Calculated properties

Compound & Method & Cell volume [Å³] & Number of formula units Z \\
\hline
chalcopyrite BeSnAs2 & r²SCAN & 355.8 & 4 \\